{"formula": "NaCl-type AsZr", "xc": "r2SCAN meta-GGA", "spread of the SC gap Δ(k) over the FS (r2SCAN, incl. any SOC correction) [%]": 68, "intrinsic London penetration depth from r²SCAN, with any correction for spin-orbit coupling [nm]": 45, "clean-limit coherence length (r2SCAN, with any SOC correction) [nm]": 72, "electron–phonon coupling constant times mean square phonon energy (r2SCAN, including any spin–orbit correction) [meV²]": 196, "α²F-weighted log-average phonon energy from r2SCAN, including any correction for SOC [meV]": 12.5}